DFT-r2SCAN predicts that Pd3RbAs2 (C2/m, #12) has a unit cell volume (24 atoms) of 519.4 Å³.

SevenNet-l3i5 (machine-learned potential) gives Sc6As2S (C2/m) a unit cell volume of 369.6 Å³ and a number of atoms in the cell of 18.

PET-OMAD-S (machine-learned potential) predicts that W3Ta2Ge5Si5 (Cm, #8) has a unit cell volume (30 atoms) of 435.8 Å³.

DFT-r2SCAN gives Y2Sr2O5 (P2_1/m, #11) a unit cell volume (Z = 2) of 278.3 Å³ and a volume per atom of 15.46 Å³.